wurtzite InN [P63mc], +4.5% shear strain between [1-100] and [0001] / PBEsol / strain energy: 4.623 meV atom⁻¹ / tangential stress: 2.152 GPa
B3 AlAs, +3% shear deformation between [001] and [110] / PBEsol / strain energy: 3.302 meV atom⁻¹ / tangential stress: 1.544 GPa
Ba3Lu4O9 [R32, #155], +3.6% shear deformation between [11-20] and [1-100] / r2SCAN / strain energy: 4.061 meV atom⁻¹ / tangential stress: 2.238 GPa
ordered In0.5Ga0.25Al0.25N [P-42m, #111], -1% (001) biaxial strain / GFN1-xTB (tight binding) / strain energy: 0.980 meV atom⁻¹ / mean in-plane stress (negative in compression): -1.104 GPa